Calculated properties

Pu₂K₂O₇ (P2₁/m, no. 11) | r2SCAN+U | oxygen 2p occupation number per atom: 4.5 | O 2p-band center vs. VBM (occupied states): -3.07 eV
SrRh2Sn2 (P4/nmm) | r2SCAN meta-GGA | rhodium 4d occupation number per atom: 8.6 | occupied Rh 4d band center relative to the Fermi level: -2.39 eV | tin 5s occupation number per atom: 1.4 | occupied Sn 5s band center relative to the Fermi level: -7.83 eV | tin 5p occupation number per atom: 2.8 | occupied Sn 5p band center relative to the Fermi level: -3.07 eV
Pt6AgSb (Fm-3m) | r2SCAN meta-GGA | platinum 5d occupation number per atom: 9.0 | occupied Pt 5d band center relative to the Fermi level: -3.21 eV | silver 4d occupation number per atom: 9.8 | occupied Ag 4d band center relative to the Fermi level: -4.17 eV | antimony 5s occupation number per atom: 1.7 | occupied Sb 5s band center relative to the Fermi level: -10.26 eV
Ga₃Pd₂Ca₃Ge (P6̄2m, no. 189) | r2SCAN meta-GGA | germanium 4s occupation number per atom: 1.4 | occupied Ge 4s band center relative to the Fermi level: -8.47 eV | germanium 4p occupation number per atom: 3.0 | occupied Ge 4p band center relative to the Fermi level: -3.30 eV